Simulation summary

Q: What does r2SCAN meta-GGA give for Mn$_2$O$_4$SeSr$_2$ (Pnma, No. 62)?
A: The effective electron mass in the a direction is 1.3 m_0, the m$_e$* along b is 5.1 m_0 and the electron effective mass along c is 10 m_0.